With DFT (r2SCAN), we obtain for GdYO₂F₂ (No. 12) (remark: another spin order may be lower) a total magnetic moment of 7.00 μB/formula unit.
Calculations on LaAgOS (lanthanum silver oxysulfide) (No. 129) with r2SCAN+rVV10 yield a total magnetic moment of 0.00 μB/formula unit.